Computed values

Task: estimate the r2SCAN result for V2Mo6Cr (space group No. 164).
Answer: cell volume V 131.7 Å³ and number of atoms in the cell 9

Q: What does r2SCAN give for CuTiS2 (space group R3m)?
A: The cell volume V (hexagonal axes) is 196.4 Å³, the number of atoms in the cell is 12 and the volume per atom is 16.37 Å³.

Task: estimate the PET-OMAD-S (machine-learned potential) result for NaAgC2N2 (space group R-3m).
Answer: cell volume (hexagonal axes, Z = 3) 310.2 Å³ and volume per atom 17.23 Å³

Task: estimate the r2SCAN result for Ti5Pd (space group No. 65).
Answer: unit cell volume 197.5 Å³ and number of atoms in the cell 12

Q: What does optB88-vdW give for W3Co2Al3 (space group No. 189)?
A: The cell volume V is 116.2 Å³, the number of atoms in the cell is 8 and the volume per atom is 14.52 Å³.

Task: estimate the r2SCAN result for MgCdZnSe3 (space group Cm).
Answer: unit cell volume (12 atoms) 310.1 Å³ and volume per atom 25.84 Å³

Task: estimate the r2SCAN result for HfAu4 (space group P21/m).
Answer: unit cell volume (Z = 2) 177.8 Å³

Task: estimate the LDA result for Cr2As (space group No. 225) (remark: not the ground state).
Answer: unit cell volume 170.0 Å³ and number of atoms in the cell 12

Task: estimate the r2SCAN result for V3BiSb (space group R-3m).
Answer: cell volume V (hexagonal axes, 30 atoms) 548.0 Å³

Q: What does r2SCAN give for LiBC4N4 (space group No. 215)?
A: The unit cell volume is 165.6 Å³ and the number of formula units Z is 1.

Q: What does PBEsol give for SrZn2 (space group No. 194)?
A: The unit cell volume (Z = 4) is 256.3 Å³.

Q: What does PBEsol give for Ag2HgSnS2Se2 (space group No. 1)?
A: The cell volume V (Z = 3) is 614.8 Å³.